Within r2SCAN+SOC, electrons in HgCd2SeS2 [Cmc21] is found to have a S (300 K, doping 1e+18 cm⁻³) of -206 μV/K and a S (300 K, doping 1e+19 cm⁻³) of -69 μV/K.
P-type conduction in ferroelectric orthorhombic HfO₂ was studied in r2SCAN+SOC, where its S (300 K, doping 1e+18 cm⁻³) equals 632 μV/K, its S (300 K, doping 1e+19 cm⁻³) equals 436 μV/K, its S (300 K, doping 1e+20 cm⁻³) equals 250 μV/K and its S (300 K, doping 1e+21 cm⁻³) equals 118 μV/K.